Calculated properties

Q: What does r2SCAN give for Ca3Ni2Zn4 (space group C2/m)?
A: The elastic constant (C44) is 18.1 GPa, the elastic constant (C55) is 10.1 GPa, the elastic constant (C66) is 29.8 GPa, the elastic constant (C15) is 2.1 GPa, the elastic constant (C25) is 2.6 GPa and the elastic constant (C35) is -6.2 GPa.

Q: What does HSE06+SOC give for electron transport in SrCa2SbN (space group P4/mmm)?
A: The Seebeck coefficient at 600 K (doping 1e+18 per cm³) is -492 μV/K, the Seebeck coefficient at 600 K (doping 1e+19 per cm³) is -297 μV/K and the Seebeck coefficient at 600 K (doping 1e+20 per cm³) is -127 μV/K.

Q: What does r2SCAN+rVV10 give for CuPN2(100) (I-42d) grown on BaMg2As2(0001) (P-3m1)?
A: The shortest distance across is 2.05 Å.

Q: What does r2SCAN give for Ba24CuSn7O40 (space group I-4)?
A: The density is 5.92 g/cm³, the energy above competing phases is 94 meV/atom, the cohesive energy is 5.12 eV/atom and the states at Fermi level is 0.21 per eV per atom.

Q: What does r2SCAN+rVV10 with HSE06 band edges give for a hydrogen interstitial in TlDySe2 (space group R-3m) (in the growth that favours it most)?
A: The formation energy with Fermi level at valence band top (charge +1) is 1.74 eV and the formation energy with Fermi level at valence band top (charge -1) is 2.25 eV.

Task: estimate the r2SCAN+D3(BJ) result for Sc2Al2GeO8 (space group C2/m).
Answer: mean electronic relative permittivity 3.673 and long-wavelength refractive index (mean over directions) 1.917

Task: estimate the SG4 result for the neutral phosphorus self-interstitial in ordered GaP0.75Sb0.25 (space group P3m1) (32-atom cell, from the pure elements) (remark: doubtful: it includes the strain energy of another functional's geometry).
Answer: defect formation energy 1.64 eV

Task: estimate the OFR2 result for Pb2GeTeSe2 (space group C2/m).
Answer: volume 27.6 Å³/atom

Q: What does r2SCAN+U shifted to the HSE06 gap give for Rb2InMoF6 (space group Fm-3m)?
A: The onset of direct absorption at 10 per μm is 4.28 eV, the direct absorption at 589 nm is 0.00 per μm and the efficiency of an ideal solar cell 0.5 μm thick by direct absorption is 0.0 %.

Task: estimate the r2SCAN result for KCu2VSe4 (space group Ama2).
Answer: electron mass (along c) 2.2 m_e, electron mass (along b) 5.5 m_e and electron mass (along a) 9.4 m_e

Q: What does r2SCAN give for La2AgSn8 (space group P4/mmm)?
A: The nearest neighbours (Ag–Sn) is 2.94 Å and the nearest neighbours (La–Sn) is 3.33 Å.

Task: estimate the r2SCAN result for K2Cd(CO3)2 (space group R-3m).
Answer: field gradient Vzz (K) 2.23 ×10²¹ V/m², field gradient's asymmetry (K) 0.00, quadrupole coupling size (K) 3.25 MHz, highest NQR line (K) 1.63 MHz, field gradient Vzz (Cd) 0.69 ×10²¹ V/m² and field gradient's asymmetry (Cd) 0.00

Task: estimate the G0W0 from r2SCAN result for A15 Mo3Ge.
Answer: lifetime of electrons at 2 eV by G0W0 9.3 fs, inelastic mean free path of electrons at 2 eV by G0W0 3.1 nm, inelastic mean free path of electrons at 5 eV by G0W0 0.8 nm, lifetime of holes at 2 eV by G0W0 15.2 fs and inelastic mean free path of holes at 2 eV by G0W0 4.3 nm

Q: What does HSE06 give for the ZnSiAs2(100) (I-42d)/ZnS(100) (F-43m) heterojunction, lattice match 2 (remark: not checked against measurements)?
A: The valence offset (film less substrate) is 1.20 eV and the conduction offset (film less substrate) is -0.51 eV.

Q: What does r2SCAN+SOC give for electron transport in Ca3(BO3)As (space group P63/mmc)?
A: The Seebeck coefficient at 300 K (doping 1e+18 per cm³) is -486 μV/K, the Seebeck coefficient at 300 K (doping 1e+19 per cm³) is -309 μV/K, the Seebeck coefficient at 300 K (doping 1e+20 per cm³) is -180 μV/K and the Seebeck coefficient at 300 K (doping 1e+21 per cm³) is -75 μV/K.

Task: estimate the r2SCAN+SOC result for FeNi2Ir (space group P4/mmm).
Answer: orbital moments (spins along c, Fe) 0.077 μB, orbital moments (spins along c, Ni) 0.051 μB, orbital moments (spins along c, Ir) 0.058 μB, orbital moments (spins along a, Fe) 0.059 μB, orbital moments (spins along a, Ni) 0.035 μB and orbital moments (spins along a, Ir) 0.062 μB